Calculated properties

film of Cu(111) on TiC(110)
functional: r²SCAN+rVV10
interface distance d_int: 1.81 angstrom

film of Ti(0001) on WB(112)
functional: r²SCAN+rVV10
interface distance d_int: 1.58 angstrom